BaSr2MgSi2O8 (P-3m1) was studied in diffusion Monte Carlo on cohesion (with LDA's fixed nodes, against r2SCAN), where its DMC correction to the cohesive energy equals -0.04 eV/atom.

Within diffusion Monte Carlo on cohesion (with LDA's fixed nodes, against r2SCAN), K2P2S6 (Immm) is found to have a DMC correction to the cohesive energy of -0.03 eV/atom.